triclinic Cu₃AgAl₃ intermetallic in P1 | DFT-PBEsol | volume of the conventional unit cell: 95.31 Å³ | number of formula units Z: 1
monoclinic AgK₂SbCl₆ in P2₁/c | r²SCAN+rVV10 | volume of the conventional unit cell: 541.8 Å³ | number of formula units Z: 2
KSbS2 in C2/c | DFT (r2SCAN) | volume of the conventional unit cell (16 atoms): 477.4 Å³ | volume per atom: 29.84 Å³
orthorhombic YNiGa intermetallic in Pnma | SevenNet-0 (machine-learned potential) | volume of the conventional unit cell: 217.3 Å³ | number of atoms in the cell: 12
orthorhombic platinum gallium boride Pt₂GaB₂ in Pmmn | DFT (r2SCAN) | volume of the conventional unit cell: 124.4 Å³ | number of formula units Z: 2 | volume per atom: 12.44 Å³
rhombohedral Bi₂STe₂ in R3m | SevenNet-l3i5+D3(BJ) (machine-learned potential) | volume of the conventional unit cell (hexagonal axes, 15 atoms): 452.2 Å³ | volume per atom: 30.15 Å³
Y4AsPSe3 in P-6m2 | DFT (LDA) | volume of the conventional unit cell: 232.8 Å³ | number of atoms in the cell: 9 | volume per atom: 25.87 Å³
SrCa4Bi2O2 in Pmm2 | AM05 | volume of the conventional unit cell (9 atoms): 222.6 Å³
Mg5Zn2O7 in C2/m | DFT (r2SCAN) | volume of the conventional unit cell (28 atoms): 262.6 Å³ | volume per atom: 9.380 Å³
hexagonal lanthanum gold germanide LaAuGe in P6₃/mmc | PET-OMAD-S (machine-learned potential) | volume of the conventional unit cell: 138.5 Å³ | number of atoms in the cell: 6
BaAg2Se2 in I4/mmm | PBE+D3 | volume of the conventional unit cell: 245.0 Å³ | number of formula units Z: 2 | volume per atom: 24.50 Å³
trigonal indium aluminum gallium telluride In₂AlGaTe₄ in P3m1 | DFT (LDA) | volume of the conventional unit cell: 250.7 Å³ | number of atoms in the cell: 8
TaAu3 in Pm-3m | DFT (r2SCAN) | volume of the conventional unit cell (4 atoms): 71.24 Å³
triclinic rubidium nickel zirconium selenide Rb₂Ni₂ZrSe₄ in P1̄ | DFT (r2SCAN) | volume of the conventional unit cell: 217.8 Å³ | number of atoms in the cell: 9
monoclinic SnCSe₄ in C2/m | DFT-PBEsol | volume of the conventional unit cell: 572.8 Å³ | number of atoms in the cell: 24
monoclinic lithium iron titanium oxide Li₅Fe₅Ti₂O₁₂ in C2 | r²SCAN+U | volume of the conventional unit cell (Z = 2): 452.2 Å³
GaSn2 in C2/m | DFT (r2SCAN) | volume of the conventional unit cell (6 atoms): 147.3 Å³
Rb2Se5 in C2/m | r²SCAN+rVV10 | volume of the conventional unit cell: 425.0 Å³ | number of atoms in the cell: 14
Mg3H4O5 in P-3m1 | DFT (LDA) | volume of the conventional unit cell: 92.90 Å³ | number of atoms in the cell: 12 | volume per atom: 7.742 Å³
trigonal ZrSn₂Se₄Te₂ in P3̄m1 | vdW-DF2 | volume of the conventional unit cell: 289.0 Å³ | number of atoms in the cell: 9 | volume per atom: 32.12 Å³
α-AuTi₃ in Pm3̄m | DFT-PBEsol | volume of the conventional unit cell (Z = 1): 65.04 Å³
monoclinic Ge₄S₂SeTe in Pm | optB86b-vdW | volume of the conventional unit cell: 188.3 Å³ | number of atoms in the cell: 8
rhombohedral calcium platinum oxide Ca₂Pt₃O₈ in R3̄m | DFT (r2SCAN) | volume of the conventional unit cell (hexagonal axes, Z = 3): 515.2 Å³
GdRu2 in P63/mmc | r²SCANh | volume of the conventional unit cell (Z = 4): 214.8 Å³
orthorhombic tin scandium tantalum oxide Sn₂ScTaO₆ in Amm2 | DFT-PBE | volume of the conventional unit cell (20 atoms): 285.0 Å³ | volume per atom: 14.25 Å³
hexagonal sodium niobium sulfide NaNbS₂ in P6₃/mmc | r²SCAN+rVV10 | volume of the conventional unit cell (8 atoms): 141.4 Å³
orthorhombic Hf₃GeO₈ in Pmmm | vdW-DF-cx | volume of the conventional unit cell: 142.9 Å³ | number of formula units Z: 1 | volume per atom: 11.91 Å³
Al2B4As3PSb2 in Cm | hybrid DFT (HSE06) | volume of the conventional unit cell: 425.8 Å³ | number of formula units Z: 2 | volume per atom: 17.74 Å³
In3GaSbAs3 in Amm2 | SG4 | volume of the conventional unit cell: 451.3 Å³ | number of formula units Z: 2
trigonal GaLaTeO₆ in P312 | DFT (r2SCAN) | volume of the conventional unit cell (Z = 1): 120.5 Å³ | volume per atom: 13.39 Å³
MgGeSn2N4 in C2 | r²SCAN+rVV10 | volume of the conventional unit cell: 463.2 Å³ | number of formula units Z: 4 | volume per atom: 14.48 Å³
trigonal Ta₂CS₂ in P3m1 | HSE06+D3 | volume of the conventional unit cell: 74.20 Å³ | number of atoms in the cell: 5 | volume per atom: 14.84 Å³